Rh2FeMn3 in P4/mmm by OFR2 -> volume of the conventional unit cell 75.97 Å³, number of atoms in the cell 6, volume per atom 12.66 Å³